Sc₂SnSb (R3̄m) was studied in LDA, where its unit cell volume (hexagonal axes, 12 atoms) equals 284.6 Å³.
Within r2SCAN+rVV10, C13H19NO7 (P21) is found to have a volume of the unit cell of 662.4 Å³ and a number of formula units Z of 2.
Within PET-OMAD-S+D3(BJ) (machine-learned potential), NaHS (P2₁/m) is found to have a unit-cell volume (Z = 2) of 92.72 Å³.
MnO (Cmc21) was studied in r2SCAN, where its unit cell volume (8 atoms) equals 102.7 Å³.
Within r2SCAN, Sr₃ZnTa₂O₉ (P3̄m1) is found to have a cell volume V of 194.4 Å³ and a number of atoms in the cell of 15.
Within r2SCAN, Be₄Te₃O (P4̄3m) is found to have a unit cell volume of 141.8 Å³, a number of formula units Z of 1 and a volume per atom of 17.72 Å³.
Sr2AgAl (P4/mmm) was studied in MACE-MPA-0 (machine-learned potential), where its unit cell volume (Z = 1) equals 123.3 Å³.
MnCd3O4 (Pmmm) was studied in PBEsol, where its volume of the unit cell equals 98.80 Å³ and its number of atoms in the cell equals 8.
TlAsO₄ (I4̄) was studied in r2SCAN, where its unit cell volume equals 208.1 Å³, its number of atoms in the cell equals 12 and its volume per atom equals 17.34 Å³.
Within PET-OMAD-S (machine-learned potential), WAlO4 (Cmmm) is found to have a unit cell volume (Z = 2) of 119.2 Å³ and a volume per atom of 9.930 Å³.
Within r2SCAN, Zr₄InSi₄ (Immm) is found to have a conventional cell volume of 329.2 Å³, a number of formula units Z of 2 and a volume per atom of 18.29 Å³.
CuMgP₂O₇ (C2) was studied in r2SCAN, where its unit cell volume equals 235.4 Å³, its number of formula units Z equals 2 and its volume per atom equals 10.70 Å³.
NiIr₂Cu₅ (Pmmm) was studied in r2SCAN, where its volume of the conventional unit cell (Z = 1) equals 98.04 Å³ and its volume per atom equals 12.26 Å³.
YLa2Ga3 (P4/mmm) was studied in r2SCAN, where its unit cell volume equals 152.4 Å³, its number of atoms in the cell equals 6 and its volume per atom equals 25.40 Å³.
Within HSE06, CsTlAl₂O₄ (F4̄3m) is found to have a cell volume of 526.4 Å³ and a number of formula units Z of 4.
Within r2SCAN, TiNi3Ge2 (P63/mmc) is found to have a cell volume of 150.7 Å³, a number of formula units Z of 2 and a volume per atom of 12.56 Å³.
VIr₂ (I4₁/amd) was studied in PET-OMat-S (machine-learned potential), where its unit-cell volume equals 338.3 Å³, its number of formula units Z equals 8 and its volume per atom equals 14.09 Å³.
Zr2Ni2Au (P4/mbm) was studied in r2SCAN, where its conventional cell volume (Z = 2) equals 162.4 Å³.
SrHCl (P4/nmm) was studied in PBEsol, where its unit-cell volume (6 atoms) equals 113.1 Å³ and its volume per atom equals 18.85 Å³.
Li₂ZnCr₂O₈ (P4̄) was studied in PBE, where its unit cell volume equals 190.3 Å³ and its number of formula units Z equals 1.
Al₂B₂N₃Sb (Amm2) was studied in PET-MAD-S 1.6 (machine-learned potential), where its unit cell volume (16 atoms) equals 240.5 Å³ and its volume per atom equals 15.03 Å³.
Within PBE, MnV2N3 (R-3m) is found to have a unit cell volume (hexagonal axes, 18 atoms) of 152.6 Å³.
Within MACE-MPA-0 (machine-learned potential), NiMnCr₄Se₈ (F4̄3m) is found to have a unit cell volume of 1147 Å³ and a number of atoms in the cell of 56.
Within MACE-MPA-0 (machine-learned potential), Ag₃VS₃Se (R3m) is found to have a cell volume V (hexagonal axes) of 702.7 Å³, a number of atoms in the cell of 24 and a volume per atom of 29.28 Å³.
Within PBE, LiMnPO₄ (R3̄) (remark: not the ground state) is found to have a unit cell volume (hexagonal axes, Z = 6) of 512.1 Å³ and a volume per atom of 12.19 Å³.
Within LDA, Na₂ClBr (P4/mmm) is found to have a unit cell volume of 85.71 Å³ and a number of formula units Z of 1.
Within SevenNet-0 (machine-learned potential), V6CrRu (P4/mmm) is found to have a cell volume of 104.4 Å³, a number of atoms in the cell of 8 and a volume per atom of 13.05 Å³.
Ca5Pd9B2Bi2 (P-6m2) was studied in r2SCAN, where its volume of the unit cell (18 atoms) equals 337.3 Å³.
Within LDA, Sc₂SbAs (P4/mmm) is found to have a unit cell volume of 85.97 Å³ and a number of formula units Z of 1.
LaPdCu₂ (Cmcm) was studied in r2SCAN+rVV10, where its volume of the conventional unit cell equals 303.5 Å³ and its number of atoms in the cell equals 16.
Within PBE, Nb2AsP (Imm2) is found to have a volume of the conventional unit cell (8 atoms) of 135.8 Å³.
Ni₂B (I4/mcm) was studied in HSE03, where its volume of the conventional unit cell (Z = 4) equals 102.3 Å³ and its volume per atom equals 8.523 Å³.